First-principles data

crystal; symmetry; case; method; surface ionisation energy [eV]
ordered ZnTe₀.₈S₀.₂; Imm2; (010) slab, Te termination above Zn and Zn, from the bulk band edges; HSE06; 5.50